{"formula": "LiGeTe2", "sg": "P2/m", "xc": "r2SCAN+rVV10", "average volume per atom [Å³/atom]": 27.9}
{"formula": "LiTiO2", "sg": "No. 70", "xc": "r2SCAN+U", "average Bader charge of Li [e]": 0.89, "average Bader charge of Ti [e]": 2.02, "average Bader charge of O [e]": -1.46}
{"formula": "zinc monoarsenide", "sg": "No. 44", "xc": "DFT (r2SCAN)", "reflectance dip wavelength [nm]": 450, "reflectance at the local minimum of the reflection spectrum [%]": 33}
{"formula": "Ca2Hg", "sg": "Pnma", "case": "(210) surface", "xc": "DFT (r2SCAN)", "E_vac − EF [eV]": 3.08}
{"formula": "pseudobrookite magnesium dititanate", "case": "Li_Mg", "xc": "DD-RSH-CAM", "remark": "further charges may be stable", "(1-/1+) charge transition level above the VBM [eV]": 1.89, "(1-/1+) charge transition level below the CBM [eV]": 4.04}
{"formula": "SrMgIn2", "sg": "No. 62", "xc": "DFT (r2SCAN)", "formation energy [eV/atom]": -0.45}
{"formula": "Cs2PdICl3", "sg": "No. 38", "xc": "r2SCAN+rVV10", "calculated band gap [eV]": 1.49}
{"formula": "(30-1) Mg2Sn2As3P surface", "sg": "No. 5", "xc": "DFT (r2SCAN)", "surface ionization potential [eV]": 5.30}
{"formula": "Fe2ZnSn4", "sg": "No. 166", "xc": "DFT (r2SCAN)", "remark": "not the ground state", "formation energy [eV/atom]": 0.17}
{"formula": "Ca4PdPt2", "sg": "R-3m", "xc": "DFT (r2SCAN)", "shear modulus G [GPa]": 25.9, "Young's modulus [GPa]": 67.4, "ν": 0.30, "ρ [g/cc]": 6.52, "bulk modulus [GPa]": 56.8, "universal anisotropy index A^U": 0.26}
{"formula": "Hf3Pb", "sg": "No. 221", "xc": "PET-OMat-S (machine-learned potential)", "formation energy [eV/atom]": 0.00}
{"formula": "Ag3Ga2", "sg": "No. 62", "xc": "DFT (r2SCAN)", "average Bader charge of Ag [e]": -0.15, "average Bader charge of Ga [e]": 0.23}